## HfTaGa [Ima2]
N12 results
unit cell volume (12 atoms): 212.1 Å³
volume per atom: 17.68 Å³